{"formula": "Al2FeMn", "sg": "Fm-3m", "xc": "DFT-PBE", "mean atomic volume [Å³/atom]": 12}
{"formula": "AlCa3Cu3Zn", "sg": "Cmc21", "xc": "DFT (r2SCAN)", "mean atomic volume [Å³/atom]": 21}